Simulation summary

[r2SCAN meta-GGA] In₄Pb (P3̄m1): volume of the conventional unit cell (Z = 1) = 137.7 Å³
[r2SCAN meta-GGA] NbMo (Pm3̄m): volume of the conventional unit cell (2 atoms) = 33.37 Å³
[r2SCAN meta-GGA] EuPtGa (Pnma): volume of the conventional unit cell = 248.9 Å³, number of atoms in the cell = 12, volume per atom = 20.74 Å³
[DFT (PBEsol)] WVC₂ (Pmm2): volume of the conventional unit cell = 38.72 Å³, number of formula units Z = 1
[PET-OMat-S (machine-learned potential)] Sc₅RhIn₄ (P4/mmm): volume of the conventional unit cell (Z = 1) = 214.7 Å³, volume per atom = 21.47 Å³
[DFT (PBE)] Fe₅Co₂PdNi₂ (P4/mmm): volume of the conventional unit cell = 120.0 Å³, number of formula units Z = 1
[r2SCAN meta-GGA] PdZnInGa (Cm): volume of the conventional unit cell (8 atoms) = 141.8 Å³
[DFT (PBEsol)] ZrPd₂In (P6₃/mmc): volume of the conventional unit cell = 145.4 Å³, number of formula units Z = 2, volume per atom = 18.17 Å³
[r2SCAN meta-GGA] Ca3Sn (P63/mmc): volume of the conventional unit cell (8 atoms) = 249.3 Å³
[DFT-LDA] Cu2ThSb2 (P-3m1): volume of the conventional unit cell (5 atoms) = 111.0 Å³, volume per atom = 22.20 Å³
[rev-vdW-DF2] 1T'-MoTe₂: volume of the conventional unit cell (12 atoms) = 306.4 Å³
[DFT (PBEsol)] AuPd3In (Cm): volume of the conventional unit cell = 162.1 Å³, number of formula units Z = 2
[r2SCAN meta-GGA] fluorite-type LuH₂ (Fm3̄m): volume of the conventional unit cell = 124.4 Å³, number of formula units Z = 4
[AM05] 3R-CuAlO₂: volume of the conventional unit cell (hexagonal axes, 12 atoms) = 119.8 Å³
[DFT (PBE)] Ag₂P₂Te₅S (C2): volume of the conventional unit cell = 582.0 Å³, number of atoms in the cell = 20
[DFT (PBEsol)] ZnCd₃Hg₂S₄Se₂ (P1): volume of the conventional unit cell (12 atoms) = 299.5 Å³
[r2SCAN meta-GGA] Ga₂AlSbAs₂ (Cm): volume of the conventional unit cell (12 atoms) = 297.2 Å³
[MACE-MPA-0 (machine-learned potential)] RhCo (P6̄m2): volume of the conventional unit cell (Z = 1) = 25.79 Å³
[DFT (PBEsol)] WRh₂ (Cmcm): volume of the conventional unit cell = 169.1 Å³, number of formula units Z = 4
[DFT (PBEsol)] Hf₃ZnGa₃ (C2/m): volume of the conventional unit cell = 486.4 Å³, number of formula units Z = 4, volume per atom = 17.37 Å³
[DFT (PBEsol)] Li₂SnF₆ (P3̄1m): volume of the conventional unit cell = 97.38 Å³, number of atoms in the cell = 9
[PBEsol+SOC] Ta₂Si (I4/mcm): volume of the conventional unit cell = 189.6 Å³, number of formula units Z = 4, volume per atom = 15.80 Å³
[r2SCAN meta-GGA] Cd₂BeSSe₂ (I4̄m2): volume of the conventional unit cell = 281.3 Å³, number of formula units Z = 2, volume per atom = 23.44 Å³
[r²SCAN+rVV10] Lu6WO12 (R-3): volume of the conventional unit cell (hexagonal axes, Z = 3) = 720.5 Å³